First-principles data

Sr$_{2}$V$_{0.875}$Ti$_{0.125}$O$_{4}$ [I4/mmm, No. 139], random solid solution; HSE06; calculated band gap 2.45 eV
BaCa$_{4}$Mg [P4/mmm, No. 123]; r2SCAN; density 2.08 g/cm³